Computed values

* Ag6PtF12 in R-3, rhombohedral: HSE06 largest unsigned sphere-projected magnetic moment among silver sites 0.22 μ_B